{"compound": "In5Se6", "space_group": "C2/m, monoclinic", "method": "r²SCAN+rVV10", "mean Bader basin volume V_Bader of In [Å3]": 18.8, "mean Bader basin volume V_Bader of Se [Å3]": 30.4}
{"compound": "Ge4La2PdRh", "space_group": "Amm2, orthorhombic", "method": "r2SCAN", "mean Bader basin volume V_Bader of La [Å3]": 22.3, "mean Bader basin volume V_Bader of Rh [Å3]": 20.1, "mean Bader basin volume V_Bader of Pd [Å3]": 20.2, "mean Bader basin volume V_Bader of Ge [Å3]": 20.5}
{"compound": "BiO9P3", "space_group": "P21/c, monoclinic", "method": "r2SCAN", "mean Bader basin volume V_Bader of Bi [Å3]": 17.1, "mean Bader basin volume V_Bader of P [Å3]": 2.9, "mean Bader basin volume V_Bader of O [Å3]": 16.1}
{"compound": "KTaBr3Cl3", "space_group": "R3m", "method": "r²SCAN+rVV10", "mean Bader basin volume V_Bader of K [Å3]": 22.9, "mean Bader basin volume V_Bader of Ta [Å3]": 11.3, "mean Bader basin volume V_Bader of Br [Å3]": 36.5, "mean Bader basin volume V_Bader of Cl [Å3]": 32.4}
{"compound": "Fe2Co", "space_group": "Cmmm", "method": "r2SCAN", "mean Bader basin volume V_Bader of Fe [Å3]": 11.3, "mean Bader basin volume V_Bader of Co [Å3]": 11.8}
{"compound": "Mn2NRu", "space_group": "R3m, rhombohedral", "method": "r2SCAN", "mean Bader basin volume V_Bader of Mn [Å3]": 9.4, "mean Bader basin volume V_Bader of Ru [Å3]": 16.7, "mean Bader basin volume V_Bader of N [Å3]": 9.4}
{"compound": "KAs4O6(N3)", "space_group": "P6/mmm", "method": "r2SCAN", "mean Bader basin volume V_Bader of K [Å3]": 20.5, "mean Bader basin volume V_Bader of As [Å3]": 18.1, "mean Bader basin volume V_Bader of O [Å3]": 15.0, "mean Bader basin volume V_Bader of N [Å3]": 14.7}
{"compound": "PbSe2O5", "space_group": "P21/c", "method": "r2SCAN", "mean Bader basin volume V_Bader of Pb [Å3]": 23.1, "mean Bader basin volume V_Bader of Se [Å3]": 15.0, "mean Bader basin volume V_Bader of O [Å3]": 15.1}